Simulation summary

AlCu₄ (#198) was studied in r2SCAN, where its electron–phonon coupling constant λ equals 0.22, its proportion of the total e-ph coupling strength λ carried by the three lowest-lying branches equals 17 %, its Tc equals 0.00 K, its anisotropic Tc equals 0.00 K, its Sommerfeld constant γ including the electron-phonon factor (1 + λ) equals 3.5 mJ/(K² mol of formula units) and its N_↑(EF) + N_↓(EF) equals 0.25 per eV per atom.
Within PBEsol + spin-orbit coupling, Ga₂Au₂Sr (#129) is found to have an electron–phonon coupling constant λ of 0.68, a proportion of the total e-ph coupling strength λ carried by the three lowest-lying branches of 43 %, a Tc of 1.5 K, an anisotropic Tc of 1.5 K, a Tc (McMillan) of 1.7 K and an Allen–Dynes Tc of 1.8 K.
L12 Mn₃Sb was studied in PBEsol, where its EPC constant λ for minority-spin electrons equals 0.44 and its transport EPC parameter in the minority spin channel equals 0.43.
VTi₃C₄ (#65) was studied in r2SCAN, where its electron–phonon coupling constant λ equals 0.50, its proportion of the total e-ph coupling strength λ carried by the three lowest-lying branches equals 38 %, its Tc equals 2.7 K, its anisotropic Tc equals 3.4 K, its Tc (McMillan) equals 3.2 K and its Allen–Dynes Tc equals 3.3 K.
Within PBEsol + spin-orbit coupling, HfZr5 (P6/mmm) is found to have an electron–phonon coupling constant λ of 0.47, a proportion of the total e-ph coupling strength λ carried by the three lowest-lying branches of 21 %, a Tc of 0.78 K, an anisotropic Tc of 0.72 K, a Tc (McMillan) of 0.88 K and an Allen–Dynes Tc of 0.89 K.
SnHf₂C MAX phase (#194) was studied in PBEsol + spin-orbit coupling, where its electron–phonon coupling constant λ equals 0.34, its proportion of the total e-ph coupling strength λ carried by the three lowest-lying branches equals 19 %, its Tc equals 0.00 K, its anisotropic Tc equals 0.14 K, its Sommerfeld constant γ including the electron-phonon factor (1 + λ) equals 4.8 mJ/(K² mol of formula units) and its N_↑(EF) + N_↓(EF) equals 0.38 per eV per atom.
Sb₂Te (#63) was studied in PBEsol + spin-orbit coupling, where its electron–phonon coupling constant λ equals 0.87, its proportion of the total e-ph coupling strength λ carried by the three lowest-lying branches equals 25 %, its Tc equals 4.3 K, its anisotropic Tc equals 4.4 K, its Tc (McMillan) equals 4.5 K and its Allen–Dynes Tc equals 4.7 K.
Within PBEsol + spin-orbit coupling, Sr2Au3ZnGe4 (P-4m2) is found to have an electron–phonon coupling constant λ of 0.59, a proportion of the total e-ph coupling strength λ carried by the three lowest-lying branches of 25 %, a Tc of 1.4 K, an anisotropic Tc of 1.4 K, a Tc (McMillan) of 1.6 K and an Allen–Dynes Tc of 1.7 K.
CdEr₂Ge₂ (#127) was studied in r2SCAN, where its electron–phonon coupling constant λ equals 0.28, its proportion of the total e-ph coupling strength λ carried by the three lowest-lying branches equals 20 %, its critical temperature for superconductivity with the 4f electrons treated as nonmagnetic equals 0.00 K, its superconducting critical temperature Tc in anisotropic theory with 4f magnetism ignored equals 0.00 K, its Sommerfeld constant γ including the electron-phonon factor (1 + λ) equals 4.1 mJ/(K² mol of formula units) and its N_↑(EF) + N_↓(EF) equals 0.27 per eV per atom.
CuAu3 (Pm-3m) was studied in PBEsol + spin-orbit coupling, where its electron–phonon coupling constant λ equals 0.21, its proportion of the total e-ph coupling strength λ carried by the three lowest-lying branches equals 44 %, its Tc equals 0.00 K, its anisotropic Tc equals 0.00 K, its Sommerfeld constant γ including the electron-phonon factor (1 + λ) equals 3.6 mJ/(K² mol of formula units) and its N_↑(EF) + N_↓(EF) equals 0.32 per eV per atom.
Within r2SCAN, ZrSc₂N₃ (#71) is found to have an electron–phonon coupling constant λ of 0.35, a proportion of the total e-ph coupling strength λ carried by the three lowest-lying branches of 15 %, a Tc of 0.24 K, an anisotropic Tc of 0.53 K, a Tc (McMillan) of 0.27 K and an Allen–Dynes Tc of 0.27 K.
Within r2SCAN, CaGe (Cmcm) is found to have an electron–phonon coupling constant λ of 0.27, a proportion of the total e-ph coupling strength λ carried by the three lowest-lying branches of 33 %, a Tc of 0.00 K, an anisotropic Tc of 0.00 K, a Sommerfeld constant γ including the electron-phonon factor (1 + λ) of 1.9 mJ/(K² mol of formula units) and a N_↑(EF) + N_↓(EF) of 0.32 per eV per atom.
Pt₅Ca (#191) was studied in r2SCAN, where its electron–phonon coupling constant λ equals 0.36, its proportion of the total e-ph coupling strength λ carried by the three lowest-lying branches equals 36 %, its Tc equals 0.00 K, its anisotropic Tc equals 0.15 K, its Sommerfeld constant γ including the electron-phonon factor (1 + λ) equals 9.7 mJ/(K² mol of formula units) and its N_↑(EF) + N_↓(EF) equals 0.50 per eV per atom.
In the lab, Ta2Ge (phase not stated) shows a superconducting temperature of 1.6 K. Ta2Ge (I4/mcm) was studied in PBEsol + spin-orbit coupling, where its electron–phonon coupling constant λ equals 0.47, its proportion of the total e-ph coupling strength λ carried by the three lowest-lying branches equals 39 %, its Tc equals 0.70 K, its anisotropic Tc equals 0.95 K, its Tc (McMillan) equals 0.79 K and its Allen–Dynes Tc equals 0.80 K.
Pt₅Pd₂Zr (#139) was studied in r2SCAN, where its electron–phonon coupling constant λ equals 0.35, its proportion of the total e-ph coupling strength λ carried by the three lowest-lying branches equals 30 %, its Tc equals 0.00 K, its anisotropic Tc equals 0.10 K, its Sommerfeld constant γ including the electron-phonon factor (1 + λ) equals 28 mJ/(K² mol of formula units) and its N_↑(EF) + N_↓(EF) equals 1.10 per eV per atom.
HfNi₂Sb (#194) was studied in r2SCAN, where its electron–phonon coupling constant λ equals 0.48, its proportion of the total e-ph coupling strength λ carried by the three lowest-lying branches equals 31 %, its Tc equals 0.84 K, its anisotropic Tc equals 1.1 K, its Tc (McMillan) equals 0.94 K and its Allen–Dynes Tc equals 0.96 K.
Within r2SCAN, Sc₃Se₄ (#12) is found to have an electron–phonon coupling constant λ of 0.27, a proportion of the total e-ph coupling strength λ carried by the three lowest-lying branches of 12 %, a Tc of 0.00 K, an anisotropic Tc of 0.10 K, a Sommerfeld constant γ including the electron-phonon factor (1 + λ) of 7.2 mJ/(K² mol of formula units) and a N_↑(EF) + N_↓(EF) of 0.35 per eV per atom.
CaMg2Au4 (I4/mmm) was studied in PBEsol + spin-orbit coupling, where its electron–phonon coupling constant λ equals 0.24, its proportion of the total e-ph coupling strength λ carried by the three lowest-lying branches equals 29 %, its Tc equals 0.00 K, its anisotropic Tc equals 0.00 K, its Sommerfeld constant γ including the electron-phonon factor (1 + λ) equals 6.3 mJ/(K² mol of formula units) and its N_↑(EF) + N_↓(EF) equals 0.31 per eV per atom.
Within r2SCAN, Ru₅NbSc₄ (#123) is found to have an electron–phonon coupling constant λ of 0.22, a proportion of the total e-ph coupling strength λ carried by the three lowest-lying branches of 22 %, a Tc of 0.00 K, an anisotropic Tc of 0.00 K, a Sommerfeld constant γ including the electron-phonon factor (1 + λ) of 14 mJ/(K² mol of formula units) and a N_↑(EF) + N_↓(EF) of 0.48 per eV per atom.
Within r2SCAN, RuNb₁₅ (#221) is found to have an electron–phonon coupling constant λ of 1.03, a proportion of the total e-ph coupling strength λ carried by the three lowest-lying branches of 17 %, a Tc of 11 K, an anisotropic Tc of 10 K, a Tc (McMillan) of 11 K and an Allen–Dynes Tc of 11 K.
CuNi₃ (#47) was studied in PBEsol, where its EPC constant λ for minority-spin electrons equals 0.26 and its transport EPC parameter in the minority spin channel equals 0.32.
VNbP (#62) was studied in r2SCAN, where its electron–phonon coupling constant λ equals 0.57, its proportion of the total e-ph coupling strength λ carried by the three lowest-lying branches equals 17 %, its Tc equals 3.3 K, its anisotropic Tc equals 3.3 K, its Tc (McMillan) equals 3.6 K and its Allen–Dynes Tc equals 3.7 K.
Measurements on Bi3In5 (I4/mcm) find a superconducting temperature of 4.1 K (tetragonal). Bi₃In₅ (#140) was studied in PBEsol + spin-orbit coupling, where its electron–phonon coupling constant λ equals 1.10, its proportion of the total e-ph coupling strength λ carried by the three lowest-lying branches equals 22 %, its Tc equals 3.7 K, its anisotropic Tc equals 3.7 K, its Tc (McMillan) equals 3.8 K and its Allen–Dynes Tc equals 4.1 K.
Within PBEsol + spin-orbit coupling, InIrRuY₂ (#44) is found to have an electron–phonon coupling constant λ of 0.44, a proportion of the total e-ph coupling strength λ carried by the three lowest-lying branches of 28 %, a Tc of 0.49 K, an anisotropic Tc of 0.66 K, a Tc (McMillan) of 0.56 K and an Allen–Dynes Tc of 0.57 K.